According to DFT (r2SCAN), B2 TbZn has a magnetic moment at the terbium sites with 4f moments omitted of 0.10 μ_B and a magnetic moment at the zinc sites with 4f moments omitted of 0.03 μ_B. According to DFT (r2SCAN), NdCo9Si2 (space group I41/amd) has a magnetic moment at the neodymium sites with 4f moments omitted of -0.18 μ_B and a magnetic moment at the silicon sites with 4f moments omitted of -0.08 μ_B.